Calculated properties

DFT-r2SCAN run on Ni2In-type strontium difluoride finished: cell volume V (Z = 2) = 84.02 Å³
DFT-r2SCAN run on Fe4 Mn1 Ti1 [P-3m1] finished: cell volume V (Z = 1) = 75.84 Å³
DFT-PBEsol run on NiPd2In3 [P-3m1] finished: cell volume V (Z = 1) = 98.78 Å³
MEAM (force field) run on Ag4 Zr1 [I4/m] (remark: doubtful: it relaxed to a cell whose proportions differ from the given one's by over 8%) finished: cell volume V = 181.5 Å³, number of atoms in the cell = 10, volume per atom = 18.15 Å³